Calculated properties

Compound & Space group & Method & Remark & Result \\
\hline
La2ScO2 & I4/mmm & MACE-MPA-0 (machine-learned potential) & doubtful: it relaxed to a cell whose proportions differ from the given one's by over 8% & unit cell volume (10 atoms) 262.2 Å³ \\
gallium monosulfide & R-3m, no. 166 & HSE06+D3 & - & unit cell volume (hexagonal axes) 250.8 Å³; number of atoms in the cell 12 \\
Na$_{2}$NiGa$_{6}$Al$_{20}$O$_{41}$ & Cm, no. 8 & DFT-r2SCAN & - & unit cell volume 1375 Å³; number of formula units Z 2; volume per atom 9.820 Å³ \\
stishovite (silicon(IV) oxide) & P4$_{2}$/mnm, no. 136 & CHGNet 0.3.0 (machine-learned potential) & - & unit cell volume 48.22 Å³; number of formula units Z 2 \\
Y$_{3}$Co$_{2}$Pb$_{3}$ & C2/m, no. 12 & DFT-r2SCAN & - & unit cell volume 374.8 Å³; number of atoms in the cell 16 \\
TiGeO$_{4}$ & I-4m2, no. 119 & DFT-HSE06 & - & unit cell volume (Z = 2) 131.1 Å³ \\
Si$_{2}$C$_{2}$H$_{3}$Cl$_{5}$ & P-1, no. 2 & r2SCAN+rVV10 & - & unit cell volume (Z = 2) 440.6 Å³ \\
VOF & P41212 & PET-OMat-S (machine-learned potential) & - & unit cell volume 139.1 Å³; number of formula units Z 4; volume per atom 11.59 Å³ \\
SnSSe & P3m1 & PBE+D3(BJ) & - & unit cell volume 144.4 Å³; number of formula units Z 2 \\
GdIr$_{2}$Ge$_{2}$ & I4/mmm, no. 139 & DFT-r2SCAN & - & unit cell volume 177.0 Å³; number of atoms in the cell 10 \\
YCoP$_{2}$ & I-4m2, no. 119 & DFT-PBEsol & - & unit cell volume (Z = 2) 127.9 Å³; volume per atom 15.99 Å³ \\
CdGaAsS & R3m, no. 160 & r2SCAN+rVV10 & - & unit cell volume (hexagonal axes, Z = 3) 283.4 Å³ \\
Cd4SSe3 & P3m1 & DFT-r2SCAN & - & unit cell volume 223.7 Å³; number of formula units Z 1 \\
La$_{4}$InSnGe$_{4}$ & P4/m, no. 83 & DFT-PBE & - & unit cell volume 267.1 Å³; number of atoms in the cell 10; volume per atom 26.71 Å³ \\
red copper oxide & Pn-3m, no. 224 & SCAN & - & unit cell volume 76.32 Å³; number of formula units Z 2; volume per atom 12.72 Å³ \\
In$_{3}$GaGe$_{4}$O$_{14}$ & R-3m, no. 166 & MACE-MPA-0 (machine-learned potential) & - & unit cell volume (hexagonal axes) 705.6 Å³; number of formula units Z 3 \\